Simulation summary

| formula | space group | method | result |
|---|---|---|---|
| α-NiS | - | rVV10 | volume of the unit cell 56.20 Å³; number of atoms in the cell 4 |
| YLa | P-3m1, No. 164 | r²SCAN-L | unit cell volume (Z = 2) 142.7 Å³ |
| cubic Ag2O | - | optB88-vdW | cell volume V (6 atoms) 111.5 Å³; volume per atom 18.58 Å³ |
| cubic PbZrO3 | Pm-3m, No. 221 | DFT-PBE | unit cell volume 72.88 Å³; number of formula units Z 1; volume per atom 14.58 Å³ |